formula; space group; case; functional; theoretical band gap E_g [eV]; experimental value
(1 0 0) tetragonal IrIn5 surface; I4/mcm; 7.1 Å film; r2SCAN; 0.00; -
monoclinic SrPt2As2; P2_1/c; -; HSE06; 0.00; SrPt2As2 (CaBe2Ge2 type, P4/nmm): band gap 0 eV (a metal, no gap)
cubic Fr4SnTe4; P-43n; -; HSE06; 2.32; -
orthorhombic Ca2Ga2O5; Ima2; -; HSE06; 4.02; -